Calculated properties

rhombohedral TiCuNi$_{2}$ (space group No. 160) was studied in PBEsol, where its cell volume (hexagonal axes) equals 142.6 Å³ and its number of atoms in the cell equals 12.
cubic Ca$_{2}$ZrTiO$_{6}$ (space group No. 225) was studied in PBEsol, where its cell volume equals 500.9 Å³ and its number of formula units Z equals 4.
tetragonal Na$_{2}$CaTe (space group No. 139) was studied in r2SCAN+rVV10, where its cell volume (Z = 6) equals 871.2 Å³.
Within GAM, monoclinic Ba$_{4}$Pt (space group No. 10) is found to have a cell volume (5 atoms) of 283.0 Å³.
hexagonal ZnTe (space group No. 181) was studied in Stillinger-Weber (force field) (remark: doubtful: it relaxed to a cell whose proportions differ from the given one's by over 8%), where its cell volume equals 160.8 Å³ and its number of formula units Z equals 3.
Within PBE0, LiFeO6Cl (space group P312) is found to have a cell volume of 86.47 Å³ and a number of formula units Z of 1.
Within PBEsol, HfZr3Si4 (space group Pm) is found to have a cell volume of 137.2 Å³ and a number of formula units Z of 1.
Within r2SCAN, orthorhombic SrAl$_{2}$Se$_{4}$ (space group No. 66) is found to have a cell volume of 759.1 Å³ and a number of atoms in the cell of 28.
trigonal CuSb$_{2}$GaS$_{5}$ (space group No. 156) was studied in rVV10, where its cell volume (9 atoms) equals 191.5 Å³.
Within SevenNet-0 (machine-learned potential), Cs2Zn3Cd5P2As4 (space group Fmm2) is found to have a cell volume of 1707 Å³ and a number of atoms in the cell of 64.
rhombohedral InBNSb (space group No. 160) was studied in vdW-DF-cx, where its cell volume (hexagonal axes) equals 210.5 Å³ and its number of atoms in the cell equals 12.
γ-MoNi$_{3}$ was studied in r2SCAN+rVV10, where its cell volume (8 atoms) equals 91.52 Å³.
fluorite-type PtAl$_{2}$ (space group No. 225) was studied in PBE, where its cell volume (Z = 4) equals 210.2 Å³.
Within PBE0, tetragonal ZnBeF$_{4}$ (space group No. 141) is found to have a cell volume (24 atoms) of 240.7 Å³.
Within r2SCAN, rhombohedral Sc$_{2}$Se$_{3}$ (space group No. 167) is found to have a cell volume (hexagonal axes, 30 atoms) of 728.4 Å³.
tetragonal Ni$_{6}$SiTe$_{2}$ (space group No. 107) was studied in r2SCAN+rVV10, where its cell volume (Z = 2) equals 250.4 Å³ and its volume per atom equals 13.91 Å³.
Within PBEsol, tetragonal ZnBeSe$_{2}$ (space group No. 122) is found to have a cell volume of 311.3 Å³ and a number of atoms in the cell of 16.
tetragonal CaBe$_{4}$CN$_{2}$ (space group No. 123) was studied in r2SCAN, where its cell volume (8 atoms) equals 64.80 Å³.
Within PBEsol, Mg2Cd4ZnTe7 (space group R3m) is found to have a cell volume (hexagonal axes) of 1387 Å³, a number of atoms in the cell of 42 and a volume per atom of 33.02 Å³.
tetragonal La$_{2}$Pd$_{4}$Al$_{3}$Si (space group No. 115) was studied in PBEsol, where its cell volume equals 188.9 Å³ and its number of atoms in the cell equals 10.
Li7TaO6 (space group R3) was studied in r2SCANh, where its cell volume (hexagonal axes) equals 381.4 Å³ and its number of atoms in the cell equals 42.
Within PBEsol, NaLiCuF6 (space group P312) is found to have a cell volume of 108.8 Å³ and a number of atoms in the cell of 9.
hexagonal NbCu (space group No. 194) was studied in PBEsol, where its cell volume (Z = 2) equals 64.05 Å³.
Within SevenNet-l3i5 (machine-learned potential), monoclinic AlGa$_{3}$Sb$_{4}$O$_{16}$ (space group No. 5) is found to have a cell volume (48 atoms) of 521.6 Å³ and a volume per atom of 10.87 Å³.
cubic Mg$_{2}$NiPd (space group No. 225) was studied in PBEsol, where its cell volume (Z = 4) equals 234.5 Å³ and its volume per atom equals 14.66 Å³.
ScZrAl (space group P63/mmc) was studied in r2SCAN, where its cell volume equals 125.9 Å³, its number of atoms in the cell equals 6 and its volume per atom equals 20.98 Å³.
Within PBEsol, Al2BiSbO8 (space group Immm) is found to have a cell volume (Z = 2) of 258.2 Å³.
monoclinic Cu$_{4}$SiGeTe$_{6}$ (space group No. 8) was studied in PBEsol, where its cell volume equals 619.0 Å³ and its number of formula units Z equals 2.
Within PBE, cubic Zr$_{3}$InN$_{4}$ (space group No. 221) is found to have a cell volume (8 atoms) of 100.2 Å³.
trigonal Ge$_{7}$C (space group No. 156) was studied in PET-OMat-S (machine-learned potential), where its cell volume equals 167.0 Å³, its number of formula units Z equals 1 and its volume per atom equals 20.88 Å³.
Within PBEsol, orthorhombic Y$_{2}$GaAl$_{4}$Si (space group No. 38) is found to have a cell volume (16 atoms) of 296.6 Å³.
Within r2SCAN+rVV10, rock-salt CdS (space group No. 225) is found to have a cell volume of 159.9 Å³, a number of atoms in the cell of 8 and a volume per atom of 19.99 Å³.